Calculated properties

When positive charge carriers (holes) in Mg3CdO4 (Pmmm, orthorhombic) is calculated with HSE06+SOC, the Seebeck coefficient at 600 K and a carrier concentration of 1e+18 cm⁻³ is 672 uV/K, the Seebeck coefficient at 600 K and a carrier concentration of 1e+19 cm⁻³ is 474 uV/K, the Seebeck coefficient at 600 K and a carrier concentration of 1e+20 cm⁻³ is 278 uV/K and the Seebeck coefficient at 600 K and a carrier concentration of 1e+21 cm⁻³ is 103 uV/K.